We ran PBE+U on Cs4CuMnF8 in I4/mcm, #140 (remark: another spin order may be lower) and found that its total magnetic moment is 6.01 μB per formula unit.
When Mg5Se4S in I-4, #82 is calculated with DFT-r2SCAN, the magnetic moment is 0.00 μB per formula unit.
We ran DFT-r2SCAN on Ca2TaNbO4F2 in Pm, #6 and found that its net moment per formula unit is 0.00 μB.
We ran r²SCAN+U on RbFe2OF5 in I41md, #109 and found that its magnetic moment is 0.00 μB/formula unit.
We ran DFT-PBEsol on Sc6Ni2Si in Immm, #71 and found that its total spin moment per formula unit is 0.00 μB.
We ran r²SCAN0 on Fe2As in P4/nmm, #129 and found that its magnetic moment per formula unit is 6.8 μB.
We ran r²SCAN+rVV10 on Eu2CuGaSn2 in P3m1, #156 (remark: the magnetic order is undecided) and found that its total spin moment is 14.03 μB per formula unit.
When ZrAl4C4 in P-3m1, #164 is calculated with DFT-r2SCAN, the magnetic moment per formula unit is 0.00 μB.
We ran DFT-HSE06 on Fe2PtPd in P4/mmm, #123 and found that its total magnetic moment is 7.44 μB/formula unit.
When SrFe2O4 in I422 is calculated with r²SCAN+U, the net moment per formula unit is 0.00 μB.
We ran DFT-PBEsol on ScTiGa2O6 in R3, #146 (remark: another spin order may be lower) and found that its magnetic moment is 0.99 μB/formula unit.
We ran DFT-PBEsol on MnFeAs in P-62m, #189 (remark: other calculations of this phase find no net moment) and found that its magnetic moment is 4.48 μB per formula unit.